We ran HISS on WNi4 in I4/m and found that its electronic density of states near the Fermi level (within about 0.2 eV) is 0.442 states/eV per atom.